We ran r2SCAN+rVV10 on CuCrP2Se6 (C2, No. 5) (remark: At 298 K the displacement of Cu is too large for harmonic theory to hold) and found that its heat capacity at constant volume (50 K) is 90 J/(mol K), its heat capacity at constant volume (100 K) is 155 J/(mol K), its heat capacity at constant volume (200 K) is 208 J/(mol K), its heat capacity at constant volume (298 K) is 228 J/(mol K), its heat capacity at constant volume (600 K) is 243 J/(mol K) and its heat capacity at constant volume (1000 K) is 247 J/(mol K). When WMn2Pt (P4/mmm, No. 123) is calculated with PBEsol+DMFT, the Sommerfeld coefficient is 27.160 mJ/(mol K²). We ran self-consistent phonons (a learned potential corrected by r2SCAN+U, on DFT's structure as the potential relaxed it when warm) on MnFe3O4 (P-1, No. 2) (temperature: 300) and found that its vibrational free energy F_vib at 300 K from SCPH with an r2SCAN+U-corrected potential is 18.7 meV/atom, its vibrational entropy at 300 K by SCPH in a potential corrected to r2SCAN+U is 183.2 J/(mol K) and its degree of anharmonicity σ at 300 K excluding zero-point motion (SCPH, potential corrected to r2SCAN+U) is 0.34. We ran r²SCAN on Sr4Au2O (I4/mmm, No. 139) and found that its energy above the convex hull is 72 meV/atom, its E_coh per atom is 3.68 eV per atom, its density of states at the Fermi level is 0.37 per eV per atom, its γ_bare is 6.09 mJ/(mol K²), its density ρ is 6.32 g/cm^3 and its ΔH_f (incl. SOC) is -1.279 eV per atom. We ran PET-OMAD-S (machine-learned potential) on TiTaW2 (F-43m, No. 216) and found that its min. optical phonon freq. at Γ (imag. as negative) is 129.4 cm-1, its mean linear expansion coefficient α at 300 K is 6.423 ppm/°C, its Grüneisen γ(300 K) is 1.642, its heat capacity C_p at 300 K is 95.64 J/(mol K) and its third-law entropy at 298.15 K is 139.80 J/(mol K). We ran PBEsol+DMFT on NiVO4 (Imma, No. 74) (+2.4% (001) biaxial strain) and found that its Sommerfeld coefficient is 24.924 mJ/(mol K²). When Sc5CoAu2 (Pbam, No. 55) is calculated with r²SCAN, the energy above the convex hull is 71 meV/atom, the E_coh per atom is 4.50 eV per atom, the density of states at the Fermi level is 0.61 per eV per atom, the γ_bare is 11.52 mJ/(mol K²), the density ρ is 7.08 g/cm^3 and the ΔH_f (incl. SOC) is -0.566 eV per atom. We ran PBEsol+DMFT on CoCu4 (R-3m, No. 166) and found that its Sommerfeld coefficient is 30.455 mJ/(mol K²). We ran PBEsol+DMFT on Pd3In2 (P-3m1) and found that its Sommerfeld coefficient is 4.530 mJ/(mol K²). When Ni3Ir (I4/mmm) is calculated with r²SCAN, the energy above the convex hull is 24 meV/atom, the E_coh per atom is 5.26 eV per atom, the density of states at the Fermi level is 1.12 per eV per atom, the γ_bare is 10.56 mJ/(mol K²), the density ρ is 13.19 g/cm^3 and the ΔH_f (incl. SOC) is 0.005 eV per atom. When Sc4NiPd2Zn (R-3m, No. 166) is calculated with r²SCAN, the energy above the convex hull is 20 meV/atom, the E_coh per atom is 4.46 eV per atom, the density of states at the Fermi level is 0.73 per eV per atom, the γ_bare is 13.76 mJ/(mol K²) and the density ρ is 6.13 g/cm^3. When Zr2TiSe3Te3 (P3m1, No. 156) is calculated with PBEsol+DMFT, the Sommerfeld coefficient is 5.688 mJ/(mol K²). When U4As3N4 (Amm2, No. 38) is calculated with r²SCAN, the energy above the convex hull is 0.0 meV/atom, the E_coh per atom is 5.96 eV per atom, the density of states at the Fermi level is 0.51 per eV per atom, the γ_bare is 13.3 mJ/(mol K²), the density ρ is 10.63 g/cm^3 and the ΔH_f (incl. SOC) is -1.500 eV per atom. When RhCu6Au (P4/mmm, No. 123) is calculated with r²SCAN, the energy above the convex hull is 7 meV/atom, the E_coh per atom is 4.04 eV per atom, the density of states at the Fermi level is 0.43 per eV per atom, the γ_bare is 8.08 mJ/(mol K²), the density ρ is 11.25 g/cm^3 and the ΔH_f (incl. SOC) is -0.020 eV per atom. We ran r2SCAN+rVV10 on Ba3TaAs3O (Pnma, No. 62) and found that its vibrational entropy S_vib at T = 50 K is 52.8 J/(mol K), its vibrational entropy S_vib at T = 100 K is 132.0 J/(mol K), its vibrational entropy S_vib at T = 200 K is 242.4 J/(mol K), its vibrational entropy S_vib at T = 298 K is 314.4 J/(mol K), its vibrational entropy S_vib at T = 600 K is 448.8 J/(mol K) and its vibrational entropy S_vib at T = 1000 K is 548.8 J/(mol K). We ran r²SCAN on Mg8Cu2Al4Si7 (Pm, No. 6) and found that its energy above the convex hull is 135 meV/atom, its E_coh per atom is 3.30 eV per atom, its density of states at the Fermi level is 0.22 per eV per atom, its γ_bare is 11.1 mJ/(mol K²) and its density ρ is 2.80 g/cm^3. When V2Ru3Ir3 (Pm) is calculated with r²SCAN, the energy above the convex hull is 3 meV/atom, the E_coh per atom is 6.57 eV per atom, the density of states at the Fermi level is 0.89 per eV per atom, the γ_bare is 16.80 mJ/(mol K²), the density ρ is 14.99 g/cm^3 and the ΔH_f (incl. SOC) is -0.376 eV per atom. When La2CoCu3As4 (P-4m2, No. 115) is calculated with r²SCAN, the energy above the convex hull is 114 meV/atom, the E_coh per atom is 4.28 eV per atom, the density of states at the Fermi level is 0.36 per eV per atom, the γ_bare is 8.4 mJ/(mol K²) and the density ρ is 7.58 g/cm^3. When Ca2Co3O8 (P-1, No. 2) is calculated with r2SCAN+U, the vibrational entropy S_vib at T = 50 K is 6 J/(mol K), the vibrational entropy S_vib at T = 100 K is 34 J/(mol K), the vibrational entropy S_vib at T = 200 K is 114 J/(mol K), the vibrational entropy S_vib at T = 298 K is 195 J/(mol K), the vibrational entropy S_vib at T = 600 K is 382 J/(mol K) and the vibrational entropy S_vib at T = 1000 K is 540 J/(mol K). When Mg4HgS5 (R3m, No. 160) is calculated with r²SCAN, the heat capacity at constant volume (50 K) is 55 J/(mol K), the heat capacity at constant volume (100 K) is 118 J/(mol K), the heat capacity at constant volume (200 K) is 195 J/(mol K), the heat capacity at constant volume (298 K) is 222 J/(mol K), the heat capacity at constant volume (600 K) is 242 J/(mol K) and the heat capacity at constant volume (1000 K) is 247 J/(mol K). When melt-quenched amorphous Si0.5La0.21Ti0.19Al0.1O1.85 is calculated with r2SCAN+rVV10 (remark: a learned potential made the glass), the vibrational entropy (300 K) is 2.04 k_B per atom and the zero-point energy is 87.4 meV/atom. When CsLaTe2 (C2/m, No. 12) is calculated with r2SCAN+rVV10, harmonic, the ratio of the frequencies just above and just below the lowest phonon gap in r2SCAN (1 for a gapless spectrum) is 1, the zero-point energy E_ZP from r2SCAN phonons is 15.1 meV/atom and the r²SCAN-calculated S_vib at 298 K is 203.6 J/(mol K). We ran r2SCAN, harmonic, at constant volume on Nb4SiC2 (Cmcm) and found that its C_V(298 K) from r2SCAN harmonic phonons is 138.6 J/(mol K). When PbCuIrO5 (C2/c, No. 15) is calculated with r²SCAN, the energy above the convex hull is 80 meV/atom, the E_coh per atom is 4.38 eV per atom, the density of states at the Fermi level is 0.15 per eV per atom, the γ_bare is 2.88 mJ/(mol K²), the density ρ is 8.64 g/cm^3 and the ΔH_f (incl. SOC) is -0.847 eV per atom.